Calculated properties

| Formula | Space group | Method | Result |
|---|---|---|---|
| Mg4Zn3 | P63/m, #176 | MACE-MPA-0 (machine-learned potential) | unit-cell volume 261.4 Å³; number of atoms in the cell 14; volume per atom 18.67 Å³ |
| CsRh3O6 | Cm, #8 | DFT (r2SCAN) | volume of the conventional unit cell 340.2 Å³; number of formula units Z 2 |
| CsRbK2OI2 | I4mm, #107 | DFT-PBEsol | volume of the unit cell 527.8 Å³; number of atoms in the cell 14; volume per atom 37.70 Å³ |
| SnGe7 | P-43m | GFN1-xTB (tight binding) | unit cell volume 201.4 Å³; number of atoms in the cell 8 |